DFT results

When orthorhombic LaZrGa3 (Cmcm, #63) is calculated with r²SCAN, the absorption of a small sphere in water (400 to 700 nm) is 14 μm²/μm³ and the absorption of a small sphere in water (700 to 1350 nm) is 5.3 μm²/μm³.
When hexagonal Ti6CN5 (P-6m2, #187) is calculated with PET-OMat-S (machine-learned potential), the elastic constant C44 is 72.04 GPa and the Poisson's ratio (Hill average) is 0.271.
When trigonal Ba6PdPt2 (P-31m, #162) is calculated with r2SCAN+rVV10, the states at Fermi level with spin-orbit coupling is 0.47 per eV per atom.
When tetragonal Y4RhAu3 (P4/mmm, #123) is calculated with r²SCAN, the volume is 22.3 Å³ per atom.
When tetragonal Sr4Sn3O10 (I4/mmm, #139) is calculated with r²SCAN, the bulk modulus is 147 GPa.
We ran r²SCAN on YCuMgSe3 (P21/m) and found that its electron Frohlich coupling is 1.09, its electron polaron binding is 32 meV, its electron polaron mass is 0.53 m_e, its hole Frohlich coupling is 1.88, its hole polaron binding is 56 meV and its hole polaron mass is 1.4 m_e.
When Fe(SeO3)2 (P21/c) is calculated with r2SCAN+U, the electron effective mass is 2.40 electron masses.
When cubic Hf3InN (Pm-3m, #221) is calculated with PBEsol, the shear modulus (Hill average) is 13.95 GPa, the Young's modulus (Hill average) is 40.65 GPa, the elastic constant C11 is 165.8 GPa, the elastic constant C12 is 154.0 GPa, the elastic constant C44 is 24.55 GPa and the Poisson's ratio (Hill average) is 0.457.